{"compound": "Zr5Pb3P", "space_group": "P6_3/mcm, no. 193", "method": "DFT-r2SCAN", "average Bader charge of Zr [e]": 1.24, "average Bader charge of Pb [e]": -1.51, "average Bader charge of P [e]": -1.68}
{"compound": "CoPd2Ag", "space_group": "R-3m, no. 166", "method": "DFT-r2SCAN", "average Bader charge of Co [e]": 0.42, "average Bader charge of Pd [e]": -0.25, "average Bader charge of Ag [e]": 0.07}
{"compound": "Ca2NiN2", "space_group": "C2/m, no. 12", "method": "DFT-r2SCAN", "average Bader charge of Ca [e]": 1.42, "average Bader charge of Ni [e]": 0.36, "average Bader charge of N [e]": -1.60}
{"compound": "CeZnAsO", "space_group": "P4/nmm, no. 129", "method": "DFT-r2SCAN", "average Bader charge of Ce [e]": 2.00, "average Bader charge of Zn [e]": 0.51, "average Bader charge of As [e]": -1.18, "average Bader charge of O [e]": -1.33}